DFT results

iron fluoride FeF3 (Im-3) by r²SCAN+U => unit-cell volume (Z = 8) 428.2 Å³
LaNiSi2 (Cmcm) by DFT-r2SCAN => volume of the conventional unit cell (16 atoms) 287.8 Å³, volume per atom 17.99 Å³
SrFe2Si2 (I4/mmm) by DFT-r2SCAN => volume of the conventional unit cell 177.7 Å³, number of atoms in the cell 10
Tl4SeI2 (Pbam) by r²SCAN+rVV10 => unit-cell volume 530.2 Å³, number of formula units Z 2, volume per atom 37.87 Å³
scheelite-type MoEuO4 by DFT-HSE06 => volume of the conventional unit cell (Z = 4) 352.3 Å³
K2MgIr8Al5Ge2 (I4/mmm) by r²SCAN+rVV10 => cell volume V 608.4 Å³, number of formula units Z 2
tin lead zirconium oxide Sn2PbZrO6 (Fm-3m) by MACE-MPA-0 (machine-learned potential) => unit cell volume 599.9 Å³, number of atoms in the cell 40
GaNbO4 (Cmmm) by MACE-MPA-0 (machine-learned potential) => unit-cell volume (12 atoms) 136.7 Å³, volume per atom 11.39 Å³